Calculated properties

According to r²SCAN+rVV10, K3Fe2Te4F [Imm2] has a volume of the unit cell (Z = 2) of 597.4 Å³.
At the r2SCAN level, Al1 Co6 P4 [P-6m2] shows a volume of the unit cell of 120.7 Å³ and a number of formula units Z of 1.
According to r²SCAN+D3(BJ)-ATM, Lu1 Nb1 O4 [P4/nbm] has a volume of the unit cell (12 atoms) of 139.3 Å³.
According to PBEsol, Nb3 Si2 Sn2 Ti1 [P3m1] has a volume of the unit cell of 148.6 Å³ and a number of formula units Z of 1.
At the PBEsol level, YTe [P4/nmm] shows a volume of the unit cell (4 atoms) of 111.5 Å³.
According to PBE, L12 Pt3Ga [Pm-3m] has a volume of the unit cell of 61.23 Å³ and a number of atoms in the cell of 4.
According to PBEsol, Fe1 Ga1 V1 [I4mm] has a volume of the unit cell of 72.59 Å³ and a number of formula units Z of 2.
According to MACE-MPA-0 (machine-learned potential), HfZr2Se6 [P-3m1] (remark: doubtful: it relaxed to a cell whose proportions differ from the given one's by over 8%) has a volume of the unit cell of 212.5 Å³ and a number of formula units Z of 1.
According to r2SCAN, Au [Fm-3m] has a volume of the unit cell of 70.30 Å³, a number of atoms in the cell of 4 and a volume per atom of 17.57 Å³.
At the r²SCAN+rVV10 level, RbICl4 [I4/mcm] shows a volume of the unit cell of 796.3 Å³ and a number of atoms in the cell of 24.
According to PBE, Mn1 Pb2 Sr1 [I4/mmm] (remark: not the ground state) has a volume of the unit cell (Z = 4) of 485.3 Å³ and a volume per atom of 30.33 Å³.
According to MACE-MPA-0 (machine-learned potential), Cd1 Ga1 Ge1 In1 N4 [I-4] has a volume of the unit cell (16 atoms) of 217.9 Å³ and a volume per atom of 13.62 Å³.
At the PBEsol level, Ga1 O3 Sc1 [R32] shows a volume of the unit cell (hexagonal axes) of 319.3 Å³ and a number of atoms in the cell of 30.
According to PBE, Cr3 Er2 Ge1 [Ama2] has a volume of the unit cell of 420.7 Å³ and a number of atoms in the cell of 24.
According to r2SCAN, RbZr2Ir3Pd2Al2As2 [P63/mmc] has a volume of the unit cell of 455.0 Å³ and a number of atoms in the cell of 24.
According to r2SCAN, WMo4C5 [P-6m2] has a volume of the unit cell of 103.6 Å³ and a number of formula units Z of 1.